First-principles data

Formula & Symmetry & Theory & Result \\
\hline
MgAl$_2$F$_8$ & #12 & rVV10 & cell volume V (Z = 2) 318.1 Å³ \\
wurtzite AlAs & P63mc & PBE+D3(BJ) & unit cell volume (4 atoms) 92.57 Å³ \\
LiGaSe2 & P-4m2 & r²SCAN+rVV10 & unit cell volume 90.68 Å³; number of formula units Z 1 \\
Ti6SiN4 & Cmcm & r²SCAN & unit cell volume 488.0 Å³; number of formula units Z 4 \\
wurtzite InN & P63mc & TPSS & conventional cell volume (4 atoms) 64.01 Å³ \\
LaPd2Ga & R-3m & rSCAN & conventional cell volume (hexagonal axes) 248.6 Å³; number of atoms in the cell 12; volume per atom 20.72 Å³ \\
Sc$_4$O$_5$ & #87 & r²SCAN & cell volume 209.2 Å³; number of formula units Z 2; volume per atom 11.62 Å³ \\
Sc$_2$CF$_2$ & #166 & PET-MAD-S 1.6+D3(BJ) (machine-learned potential) & volume of the conventional unit cell (hexagonal axes) 193.3 Å³; number of formula units Z 3 \\
CrTi$_2$NbN$_4$ & #119 & PBEsol & conventional cell volume (16 atoms) 151.5 Å³; volume per atom 9.469 Å³ \\
hexagonal close-packed Ni & - & CHGNet 0.3.0 (machine-learned potential) & conventional cell volume 21.47 Å³; number of atoms in the cell 2 \\
rhombohedral V$_2$O$_3$ & - & MS-B86bl & unit cell volume (hexagonal axes, Z = 6) 308.8 Å³ \\
LaNi$_2$Pt$_3$ & #191 & r²SCAN & volume of the conventional unit cell (6 atoms) 100.9 Å³ \\